DFT results

Crystal & Space group & Functional & Result \\
\hline
Ag2HfF6 & P-62m & r²SCAN & average vibrational frequency of the silver atoms 86 1/cm; average vibrational frequency of the hafnium atoms 166 1/cm; average vibrational frequency of the fluorine atoms 307 1/cm \\
Li2BaPtCl8 & P-1 & r2SCAN+rVV10 & Bader partial charge averaged over Li sites 0.91 e; Bader partial charge averaged over Ba sites 1.67 e; Bader partial charge averaged over Pt sites 1.06 e; Bader partial charge averaged over Cl sites -0.57 e \\